Calculated properties

r2SCAN gives KAc2OsSe6 (space group Fm-3m) a formation energy from the elements of -0.99 eV atom⁻¹.

r2SCAN predicts that NbNiZn (space group P63/mmc) has a formation energy from the elements of -0.22 eV atom⁻¹.

r2SCAN gives Ti4Cr2AlSn (space group Pmmm) a formation energy from the elements of -0.19 eV atom⁻¹.

r2SCAN gives ordered ScMg0.5Zn1.5 (space group P-3m1) a formation energy from the elements of -0.35 eV atom⁻¹.

r2SCAN gives NbCo6Ti5 (space group Cmmm) (remark: doubtful) a formation energy from the elements of -0.37 eV atom⁻¹.

r2SCAN gives Ni8Si (space group I4/mmm) a formation energy from the elements of -0.17 eV atom⁻¹.

r2SCAN predicts that FeCo3Ga2 (space group P-3m1) has a formation energy from the elements of -0.22 eV atom⁻¹.

MACE-MPA-0 (machine-learned potential) gives CuAlSn2O6 (space group R3) a formation energy from the elements of -1.78 eV atom⁻¹.

r²SCAN, corrected for spin-orbit coupling predicts that YAuGe (space group P63mc) has a formation energy from the elements of -0.94 eV atom⁻¹.

PBEsol predicts that Ca3SeO6 (space group R-3) has a formation energy from the elements of -2.24 eV atom⁻¹.

r²SCAN+U gives Na6NiO4 (space group Cmc2_1) a formation energy from the elements of -1.36 eV atom⁻¹.

r²SCAN+rVV10 predicts that C17H12N2O3 (space group Cc) has a formation energy from the elements of -0.18 eV atom⁻¹.